Calculated properties

iodide of Millon's base (Hg$_2$NI) was studied in r²SCAN+D4, where its volume of the unit cell equals 452.6 Å³ and its number of atoms in the cell equals 16.
Ni$_8$Nb [#139] was studied in MACE-MPA-0 (machine-learned potential), where its volume of the unit cell (Z = 2) equals 209.3 Å³.
NiTa$_3$W$_2$ [#123] was studied in PET-OMat-S (machine-learned potential), where its volume of the unit cell equals 97.84 Å³ and its number of formula units Z equals 1.
Bi$_2$Y$_3$Na$_5$O$_{10}$ [#12] was studied in r²SCAN+rVV10, where its volume of the unit cell equals 566.4 Å³ and its number of formula units Z equals 2.
ordered InP$_{0.25}$As$_{0.75}$ [#25] was studied in PBE, where its volume of the unit cell equals 230.6 Å³ and its number of atoms in the cell equals 8.
Sr5In5Sn [P-6m2] was studied in r2SCAN, where its volume of the unit cell (Z = 1) equals 360.4 Å³ and its volume per atom equals 32.76 Å³.
Within PET-MAD-S 1.6 (machine-learned potential), P$_{13}$C$_2$ [#166] is found to have a volume of the unit cell (hexagonal axes, Z = 3) of 808.7 Å³.
Within AM05, Al$_2$RhNi [#123] is found to have a volume of the unit cell (Z = 1) of 50.22 Å³ and a volume per atom of 12.55 Å³.
Within r2SCAN, iron(III) sulfide [#12] (remark: doubtful) is found to have a volume of the unit cell (Z = 4) of 334.5 Å³.
Within r2SCAN, W$_2$Ta$_2$C$_3$N [#35] is found to have a volume of the unit cell (16 atoms) of 172.2 Å³.
Within PET-OMAD-S+D3(BJ) (machine-learned potential), AlInNa$_2$Se$_4$ [#82] (remark: doubtful: it relaxed to a cell whose proportions differ from the given one's by over 8%) is found to have a volume of the unit cell of 411.1 Å³ and a number of formula units Z of 2.
ordered InTe$_{0.5}$Se$_{0.5}$ [#8] was studied in PBE+D4, where its volume of the unit cell equals 781.5 Å³ and its number of atoms in the cell equals 24.
3C-germanium carbide was studied in GFN1-xTB (tight binding), where its volume of the unit cell (8 atoms) equals 99.36 Å³.
Within LDA, cinnabar-type mercury selenide is found to have a volume of the unit cell of 144.9 Å³, a number of atoms in the cell of 6 and a volume per atom of 24.15 Å³.
rosiaite-type lead metaantimonate was studied in PET-MAD-S 1.6 (machine-learned potential), where its volume of the unit cell equals 133.6 Å³ and its number of formula units Z equals 1.
Within PBEsol, Ca2FeTaO6 [P4/mmm] is found to have a volume of the unit cell (Z = 1) of 117.5 Å³.
ordered RbCl$_{0.2}$I$_{0.8}$ [#71] was studied in PET-OMat-S (machine-learned potential), where its volume of the unit cell equals 990.6 Å³ and its number of atoms in the cell equals 20.
Within PBE, Cs3ZnCl5 [I4/mcm] is found to have a volume of the unit cell (Z = 4) of 1348 Å³.
Ti4WC2N3 [R3m] was studied in PET-MAD-S 1.6 (machine-learned potential), where its volume of the unit cell (hexagonal axes, Z = 3) equals 296.6 Å³.
YbPdBi [F-43m] was studied in PBEsol, where its volume of the unit cell equals 293.5 Å³, its number of atoms in the cell equals 12 and its volume per atom equals 24.46 Å³.
LuLa$_3$Se$_6$ [#58] was studied in PBE, where its volume of the unit cell (Z = 4) equals 1103 Å³ and its volume per atom equals 27.57 Å³.
RhNbTe$_2$ [#14] was studied in r²SCAN+rVV10, where its volume of the unit cell equals 385.1 Å³, its number of formula units Z equals 4 and its volume per atom equals 24.07 Å³.
CuFe$_2$Zr$_3$ [#65] was studied in PET-OMat-S (machine-learned potential), where its volume of the unit cell (Z = 2) equals 196.4 Å³.
hcp titanium was studied in PBEsol, where its volume of the unit cell (2 atoms) equals 33.44 Å³ and its volume per atom equals 16.72 Å³.